PBEsol + spin-orbit coupling gives tetragonal Sc5Bi4Se (I4/mmm, #139) an electron phonon coupling lambda of 0.38, a three lowest branches share of lambda of 17 %, a superconducting temperature of 0.13 K, a superconducting temperature anisotropic of 4.6 K, a superconducting temperature by McMillan's formula of 0.15 K and a superconducting temperature by Allen and Dynes formula of 0.15 K.
r2SCAN meta-GGA gives rhombohedral BaPd2Zn (R-3m, #166) a formation energy of -0.6 eV per atom.
r2SCAN meta-GGA predicts that trigonal Ga4Al2PSb5 (P3m1, #156) has a volume of 27 Å³ per atom.
HSE06 + spin-orbit coupling gives n-type carriers in tetragonal ordered SrTe0.8S0.2 (I4/mmm, #139) a highest power factor over relaxation time (300 K) of 9.3 ×10¹⁰ W/(m K² s), a highest power factor over relaxation time (600 K) of 26 ×10¹⁰ W/(m K² s) and a highest power factor over relaxation time (900 K) of 46 ×10¹⁰ W/(m K² s).
r2SCAN+rVV10 shifted to the HSE06 gap gives monoclinic C10H8Cl2Cu2N2 (P2_1/c, #14) a refractive index at long wavelengths of 2.05, an electronic permittivity of 4.20, a refractive index at 589 nm of 2.41, a birefringence at long wavelengths of 0.705, a birefringence at 589 nm of 1.311 and an onset of direct absorption at 1 per μm of 2.23 eV.
r2SCAN meta-GGA predicts that cubic Y4SiSe3 (Pm-3m, #221) has a field gradient Vzz (Si) of 0.00 ×10²¹ V/m², a field gradient Vzz (Se) of 2.87 ×10²¹ V/m² and a field gradient's asymmetry (Se) of 0.00.
r2SCAN+U predicts that monoclinic Sr2V3O8 (C2/m, #12) has a field gradient Vzz (Sr) of -8.62 ×10²¹ V/m², a field gradient's asymmetry (Sr) of 0.25, a quadrupole coupling size (Sr) of 63.6 MHz and a highest NQR line (Sr) of 10.5 MHz.
HSE06 + spin-orbit coupling gives n-type carriers in orthorhombic ScAlSe3 (Ama2, #40) a Seebeck coefficient at 600 K (doping 1e+18 per cm³) of -643 μV/K, a Seebeck coefficient at 600 K (doping 1e+19 per cm³) of -445 μV/K, a Seebeck coefficient at 600 K (doping 1e+20 per cm³) of -253 μV/K and a Seebeck coefficient at 600 K (doping 1e+21 per cm³) of -111 μV/K.
DFT (PBEsol) predicts that tetragonal ordered Cs0.5K0.5CaBi (P4mm, #99) has a lowest optical phonon at the zone centre (negative if imaginary) of 43.85 cm⁻¹, an onset of strong absorption (10 per μm) of 1.843 eV, a reflectance at 589 nm of 37.12 %, a refractive index at 589 nm of 3.903, an extinction coefficient at 589 nm of 0.890 and a refractive index at 193 nm of 0.850.
r2SCAN+rVV10 predicts that chalcopyrite magnesium germanium arsenide has a lattice thermal conductivity in its best direction at 300 K by the Boltzmann equation in r2SCAN of 15.96 W/(m K) and a rise in the lattice thermal conductivity in r2SCAN with dispersion forces at 300 K with one isotope of each element of 2.16 %.
r2SCAN with HSE06 band edges gives Li on Mg's site in Mg2InSbN4 (Pmn21) (remark: further charges may be stable) an emission width at 300 K (electron capture at charge 0) of 0.44 eV.
PET-OMat-S (machine-learned potential) gives trigonal RbK2I3 (P-3m1, #164) a shear modulus (Hill average) of 5.17 GPa, a Young's modulus (Hill average) of 13.21 GPa, an elastic constant C11 of 16.23 GPa, an elastic constant C12 of 5.49 GPa, an elastic constant C13 of 7.64 GPa and an elastic constant C33 of 14.57 GPa.